formula, symmetry, theory, result
lanthanum vanadium oxide (LaVO3), Imma, r2SCAN+U, volume of the conventional unit cell (Z = 4) 242.0 Å³; volume per atom 12.10 Å³
Fe9Al2Ga, P-3m1, r2SCAN, volume of the conventional unit cell (12 atoms) 145.0 Å³; volume per atom 12.09 Å³
radium bismuth oxide (Ra3Bi4O12), P4/mmm, PBEsol, volume of the conventional unit cell 320.5 Å³; number of atoms in the cell 19
aluminum indium gallium phosphide (AlIn3Ga6P10), P1, r2SCAN, volume of the conventional unit cell (20 atoms) 436.6 Å³